crystal; symmetry; method; result
In6P5As; R3; PET-OMAD-S (machine-learned potential); "unit cell volume (hexagonal axes) 931.0 Å³; number of atoms in the cell 36"
C14 Cr₂Ti; -; DFT-PBEsol; "unit-cell volume (12 atoms) 155.9 Å³; volume per atom 12.99 Å³"
Nb₂O₄Ti; P1, No. 1; r2SCAN+U; cell volume V (21 atoms) 273.2 Å³
S₅SnSr₄; I4/m, No. 87; DFT-r2SCAN; "conventional cell volume 542.9 Å³; number of atoms in the cell 20"